Calculated properties

Compound; Symmetry; Theory; Result
MoNi2Pd5; #55; r2SCAN; "mean atoms-in-molecules (AIM) charge on Mo 1.02 e; mean atoms-in-molecules (AIM) charge on Ni 0.11 e; mean atoms-in-molecules (AIM) charge on Pd -0.25 e"
KNaPt(CN)4·3H2O; Cc; r²SCAN+rVV10; mean atoms-in-molecules (AIM) charge on H 0.62 e
SrCaCuGe2Si; #69; r2SCAN; "mean atoms-in-molecules (AIM) charge on Sr 1.38 e; mean atoms-in-molecules (AIM) charge on Ca 1.41 e; mean atoms-in-molecules (AIM) charge on Cu -0.43 e; mean atoms-in-molecules (AIM) charge on Ge -0.87 e; mean atoms-in-molecules (AIM) charge on Si -0.63 e"
Co5V2O8(OH)4; C2/m; r²SCAN+U; "mean atoms-in-molecules (AIM) charge on Co 1.45 e; mean atoms-in-molecules (AIM) charge on V 2.28 e; mean atoms-in-molecules (AIM) charge on O -1.18 e; mean atoms-in-molecules (AIM) charge on H 0.60 e"
Hg7SnP4Br6; #198; r²SCAN+rVV10; "mean atoms-in-molecules (AIM) charge on Hg 0.39 e; mean atoms-in-molecules (AIM) charge on Sn 1.13 e; mean atoms-in-molecules (AIM) charge on P -0.09 e; mean atoms-in-molecules (AIM) charge on Br -0.59 e"
MnGa2AlSe6; #15; r2SCAN; "mean atoms-in-molecules (AIM) charge on Mn 1.20 e; mean atoms-in-molecules (AIM) charge on Ga 1.10 e; mean atoms-in-molecules (AIM) charge on Al 2.23 e; mean atoms-in-molecules (AIM) charge on Se -0.94 e"
AgTiWO6; #15; r2SCAN; "mean atoms-in-molecules (AIM) charge on Ag 1.16 e; mean atoms-in-molecules (AIM) charge on Ti 2.33 e; mean atoms-in-molecules (AIM) charge on W 3.12 e; mean atoms-in-molecules (AIM) charge on O -1.10 e"
YNiSn2; #63; r2SCAN; "mean atoms-in-molecules (AIM) charge on Y 1.67 e; mean atoms-in-molecules (AIM) charge on Ni -0.76 e; mean atoms-in-molecules (AIM) charge on Sn -0.46 e"
Na4GaBr5; #12; r²SCAN+rVV10; "mean atoms-in-molecules (AIM) charge on Na 0.87 e; mean atoms-in-molecules (AIM) charge on Ga 0.65 e; mean atoms-in-molecules (AIM) charge on Br -0.83 e"
NbSeF9; #146; r²SCAN+rVV10; "mean atoms-in-molecules (AIM) charge on Nb 3.16 e; mean atoms-in-molecules (AIM) charge on Se 2.54 e; mean atoms-in-molecules (AIM) charge on F -0.63 e"
Sr4Au3Bi; #139; r2SCAN; "mean atoms-in-molecules (AIM) charge on Sr 1.37 e; mean atoms-in-molecules (AIM) charge on Au -1.32 e; mean atoms-in-molecules (AIM) charge on Bi -1.55 e"
BaHf4S8; #166; r²SCAN+rVV10; "mean atoms-in-molecules (AIM) charge on Ba 1.55 e; mean atoms-in-molecules (AIM) charge on Hf 2.12 e; mean atoms-in-molecules (AIM) charge on S -1.25 e"
InSnF7; #14; r2SCAN; "mean atoms-in-molecules (AIM) charge on In 2.30 e; mean atoms-in-molecules (AIM) charge on Sn 2.89 e; mean atoms-in-molecules (AIM) charge on F -0.74 e"
Mo3Zn3C; #227; r2SCAN; "mean atoms-in-molecules (AIM) charge on Mo 0.70 e; mean atoms-in-molecules (AIM) charge on Zn -0.18 e; mean atoms-in-molecules (AIM) charge on C -1.57 e"
Mg3In2Bi; #123; r2SCAN; "mean atoms-in-molecules (AIM) charge on Mg 1.40 e; mean atoms-in-molecules (AIM) charge on In -1.51 e; mean atoms-in-molecules (AIM) charge on Bi -1.19 e"
Ti3Mn2; #123; r2SCAN; "mean atoms-in-molecules (AIM) charge on Ti 0.80 e; mean atoms-in-molecules (AIM) charge on Mn -1.20 e"